Calculated properties

[r2SCAN] monoclinic Ga4SiO8 in C2/m, at T = 600 K: κ_ph = 5.4 W/mK, isotope-pure lattice thermal conductivity (LTC) = 5.4 W/mK, lattice thermal conductivity at a grain size of 100 nm = 4.3 W/mK, lattice contribution to the thermal diffusivity = 1.5 mm²/s, C_V per unit volume = 3.57 MJ/(m³ K), heat-capacity-weighted anharmonic linewidth-to-frequency ratio in percent = 5.4